First-principles data

CuHgSBr [Pmma, orthorhombic] | GGA-PBE | total magnetic moment: 0.00 μB/formula unit
PdAsTe [P2₁3, cubic] | r²SCAN | magnetic moment: 0.00 μB per formula unit
Ti3Ni2RhGa3 [P-62m] | r²SCAN | net moment: 1.50 μB per formula unit
Mn₂Zn₅ [C2/c, monoclinic] | GGA-PBEsol (remark: not the ground state) | magnetic moment: 5.54 μB per formula unit
In₇RhSe₂₀ [P1, triclinic] | r²SCAN+rVV10 | magnetic moment per formula unit: 0.00 μB
Y₂CrNiSi₄ [Pmmn, orthorhombic] | r²SCAN | magnetic moment: 0.00 μB per formula unit
Li₂Ni₃O₃F₂ [I4/mmm, tetragonal] | r²SCAN+U | net magnetic moment: 0.00 μB per formula unit
MnNbCl₆ [P3̄1m, trigonal] | LDA (remark: another spin order may be lower) | total spin moment: 4.01 μB/formula unit
Co(BF₄)F [C2/c, monoclinic] | r²SCAN+U | magnetic moment: 0.00 μB/formula unit
RbAu₂PS₄ [I222, orthorhombic] | r²SCAN+rVV10 | net magnetic moment per formula unit: 0.00 μB
AlNbO3 [P-62m] | r²SCAN | magnetic moment per formula unit: 0.00 μB
LiMn2Ga2As4 [C2] | r²SCAN | total magnetic moment per formula unit: 9.0 μB
RbMnO2 [P21/m] | r²SCAN+U+rVV10 | net magnetic moment: 0.00 μB per formula unit
Mn₆NiAs₂ [P6̄2m, hexagonal] | r²SCAN (remark: another spin order may be lower) | net moment: 20.2 μB per formula unit
triclinic NiV₂O₆ | PBEsol0 | net magnetic moment per formula unit: 2.00 μB
CaVO(PO4) [C2/c] | r²SCAN+U (remark: the magnetic order is undecided) | net moment: 0.00 μB/formula unit